Computed values

With DFT (r2SCAN), we obtain for NbTaC (P3m1) a unit cell volume (Z = 1) of 41.89 Å³ and a volume per atom of 13.96 Å³.

Calculations on AlCd₂CuSe₄ (I-42m) with DFT (r2SCAN) yield a conventional cell volume of 400.4 Å³, a number of atoms in the cell of 16 and a volume per atom of 25.02 Å³.

With DFT (PBEsol), we obtain for Pt₂NCl (P-4m2) a unit cell volume (Z = 1) of 60.07 Å³ and a volume per atom of 15.02 Å³.

With PBEsol+U, we obtain for PbPtDy (F-43m) (remark: not the ground state; doubtful: the cells may be in different spin or electronic states, so their differences needn't come from the stated change) a unit cell volume (12 atoms) of 305.0 Å³.

Calculations on VNb₂TaC₄ (P3m1) with BEEF-vdW yield a volume of the conventional unit cell of 99.45 Å³ and a number of atoms in the cell of 8.

Calculations on ZnMnTe₂ (P-4m2) with DFT-LDA (remark: not the ground state) yield a volume of the unit cell of 111.5 Å³ and a number of formula units Z of 1.

Calculations on Mn₂F₅ (P-1) with r²SCAN+U yield a conventional cell volume of 186.6 Å³ and a number of formula units Z of 2.

Calculations on Zn₂SbV₃O₈ (R-3m) with PET-OMat-S (machine-learned potential) (remark: not the ground state) yield a volume of the conventional unit cell (hexagonal axes, Z = 3) of 508.4 Å³ and a volume per atom of 12.10 Å³.

Calculations on ZrO₂ (Pca2₁) with rigid-ion Morse (force field) yield a volume of the conventional unit cell (12 atoms) of 136.9 Å³ and a volume per atom of 11.41 Å³.

Calculations on AlGaP₂ (R3m) with DFT (PBEsol) yield a cell volume (hexagonal axes, 12 atoms) of 246.7 Å³.

With HSEsol, we obtain for AlHf₃P (Cmcm) a unit cell volume of 387.6 Å³, a number of atoms in the cell of 20 and a volume per atom of 19.38 Å³.

Calculations on HfSe₂ (P2₁/c) with DFT (PBE) yield a unit cell volume of 284.4 Å³ and a number of atoms in the cell of 12.

Calculations on Ra₃SiO (Pnma) with hybrid DFT (HSE06) yield a volume of the conventional unit cell of 678.2 Å³ and a number of formula units Z of 4.

With DFT (r2SCAN), we obtain for AlMgYLa (P4mm) a cell volume V of 109.9 Å³, a number of atoms in the cell of 4 and a volume per atom of 27.47 Å³.

Calculations on Sn₂Pb₃S₂Se₃ (R3m) with MACE-MPA-0 (machine-learned potential) yield a unit cell volume (hexagonal axes, 30 atoms) of 849.4 Å³.

Calculations on Zn₄Se₃Te (P3m1) with DFT (PBEsol) yield a cell volume (8 atoms) of 190.2 Å³ and a volume per atom of 23.77 Å³.

With DFT (r2SCAN), we obtain for ReCaO₄ (Pbcn) a conventional cell volume (24 atoms) of 325.0 Å³.

Calculations on Si₃CGe₂ (P3m1) with DFT (PBEsol) yield a volume of the conventional unit cell (6 atoms) of 104.8 Å³ and a volume per atom of 17.46 Å³.

Calculations on Al₃Sc₂Ge (R-3m) with DFT-LDA yield a conventional cell volume (hexagonal axes, Z = 3) of 300.3 Å³ and a volume per atom of 16.68 Å³.

With r²SCAN+rVV10, we obtain for Mg2ZnSe2S (P21) a unit cell volume of 283.8 Å³ and a number of formula units Z of 2.

With PET-OMat-S (machine-learned potential), we obtain for Al₃Cu₃Ag₂Ni₂ (Cm) a unit cell volume (20 atoms) of 283.8 Å³.

With DFT (PBE), we obtain for omega-Ta a unit cell volume (3 atoms) of 55.80 Å³ and a volume per atom of 18.60 Å³.

Calculations on LiNaH₂ (P4/mmm) with DFT (PBEsol) yield a volume of the unit cell of 44.38 Å³ and a number of formula units Z of 1.

With SG4, we obtain for In₄NP₃ (P-4m2) a unit cell volume (8 atoms) of 179.4 Å³ and a volume per atom of 22.43 Å³.